Computed values

C8H6N2O [P21/c] by HSE06 → calculated VBM–CBM gap 3.98 eV
SrAu8Zn4 [I4/mmm] by r²SCAN (remark: metallic, and in good metals electrons carry most of the heat) → Pugh ratio (K/G) 6.58, longitudinal sound velocity v_L 3.12 km/s, shear wave velocity 1.11 km/s, average sound speed v_avg 1.26 km/s, Debye temperature T_D 144 K, minimum lattice thermal conductivity 0.44 W/(m·K)
ordered Sr0.8Ca0.2F2 [I4/m], n-type carriers by r2SCAN + SOC → absolute Seebeck coefficient S(T = 600 K) at doping level N = 1e+18 cm⁻³ -503 μV/K, absolute Seebeck coefficient S(T = 600 K) at doping level N = 1e+19 cm⁻³ -307 μV/K, absolute Seebeck coefficient S(T = 600 K) at doping level N = 1e+20 cm⁻³ -131 μV/K
SrCuZnGa [R3m] by r²SCAN → EFG tensor eigenvalue V_zz for Ga 3.15 ×10²¹ V/m², (V_xx − V_yy)/V_zz at the Ga site 0.00, magnitude of C_Q(Ga) 13.0 MHz, highest Ga NQR frequency 6.52 MHz
ZrAgAl [Imma] by PBEsol → density of electronic states g(E) within roughly 0.2 eV on either side of the Fermi level 1.186 states/eV per atom
Ta2NbWRu2 [Cmmm], uniaxially strained by +3% along [001] by r2SCAN-L → density of electronic states g(E) within roughly 0.2 eV on either side of the Fermi level 0.662 states/eV per atom
MgCu2As2 [I4/mmm] by r²SCAN → Cu–As nearest-neighbor distance 2.46 Å, Mg–As nearest-neighbor distance 3.01 Å
NiRhP [P-62m] by r²SCAN → elastic stiffness C11 291 GPa, elastic stiffness C12 225 GPa, elastic stiffness C13 186 GPa, elastic stiffness C33 283 GPa, elastic stiffness C44 92.8 GPa